Simulation summary

Q: What does r2SCAN meta-GGA give for NaErSe2 (space group R-3m)?
A: The erbium 5d occupation number per atom is 1.8, the selenium 4p occupation number per atom is 4.9 and the Se 4p-band center vs. VBM (occupied states) is -1.74 eV.

Q: What does r2SCAN meta-GGA give for KNaNpO3 (space group P21/m)?
A: The formation enthalpy is -2.59 eV per atom.